formula & space group & case & method & remark & CBM effective mass [m_e] \\
\hline
Sc4Ba3O9 & #148 & - & HSE06 & - & 2.10 \\
PbSnAt4 & P2/m & - & r²SCAN+rVV10 & - & 0.23 \\
Sc2TlIO8 & #65 & - & r2SCAN & - & 0.37 \\
K4I2O9 & #194 & - & r2SCAN & - & 0.75 \\
natrochalcite (Cu2NaH3S2O10) & - & - & r2SCAN & - & 27.00 \\
C7H4FeN2O6 & Pna21 & - & r²SCAN+rVV10 & - & 23.00 \\
CoBiS & #198 & - & r2SCAN & - & 2.60 \\
C12H24CoN18O10 & #2 & - & r²SCAN+rVV10 & - & 33.00 \\
Ca2SCl2 & #166 & - & r²SCAN+rVV10 & - & 0.84 \\
RbN2H6F & #15 & - & r2SCAN & - & 0.50 \\
MnNiNd2O6 double perovskite & - & - & r²SCAN+U & - & 1.60 \\
GdCa2SbO6 & #7 & - & r2SCAN & - & 1.40 \\
Pb2SnS4 & Cmmm & - & r²SCAN+rVV10 & - & 0.47 \\
Tl2FeVF6 & I4/mmm & - & r²SCAN+U & - & 0.47 \\
Sr8Sb4SeS & #82 & carriers: both & HSE06 with spin-orbit coupling where it matters & - & 0.36 \\
Ag2CdF4 & Cmmm & - & r2SCAN & - & 0.50 \\
Al4Se4TeS & Pmm2 & -1.5% biaxial strain in the (100) plane & r2SCAN & doubtful & 0.36 \\
ZnYPS & #166 & two-dimensional (2D) nanosheet, 2 layers & r²SCAN+D3(BJ)-ATM & - & 0.30 \\
DyH2I & #166 & - & r²SCAN+rVV10 & - & 1.20 \\
NaFeCl14 & P1 & - & r²SCAN+rVV10 & - & 13.00 \\
Sr2As2O7 & #12 & - & r2SCAN & - & 0.51 \\
C2H6N2S & P-1 & - & r²SCAN+rVV10 & - & 3.10 \\
Zn2CdCaS4 & #38 & - & vdW-DF2 & - & 0.15 \\
C22H24Se4 & #2 & - & r²SCAN+rVV10 & doubtful & 8.39 \\
NbGaO4 & #12 & +0.75% uniaxial strain along [100] & PBEsol & - & 1.77 \\
MgRbSbS3 & #11 & - & r²SCAN+rVV10 & - & 0.53 \\
InB3N4 & #215 & - & LDA & - & 0.90 \\
GdO2H & #11 & - & r2SCAN & - & 0.64 \\
Sc2TlCsS4 & #187 & - & r2SCAN & - & 0.90 \\
Pd3Hf3Sb4 & #220 & - & r2SCAN & - & 0.42 \\
Ba3SrMg2Si4O14 & Cm & - & PBEsol & - & 0.44 \\
AgLaMgP2 & #156 & - & WC & - & 0.52 \\